| Compound | Space group | Theory | Result |
|---|---|---|---|
| AsCr2HK2O10 | P3_221, No. 154 | r2SCAN | energy above hull 13 meV/atom; cohesive energy 4.40 eV/atom; density 2.86 g/cm³ |
| As2BaIn4 | C2/m, No. 12 | PET-OMat-S (machine-learned potential) | volume 29 Å³/atom |
| Al12Mg16Zn | I-43m, No. 217 | r2SCAN | interband ε2 (3 eV) 6.8; interband ε2 (5 eV) 1.2 |
| BaLa2O5Zn | I4/mcm, No. 140 | an estimate of Ce³⁺'s light (r2SCAN+U ΔSCF and a learned potential's force constants) | estimated Stokes shift of Ce³⁺ 0.34 eV; estimated width of each of Ce³⁺'s two emission bands at 300 K 241 meV |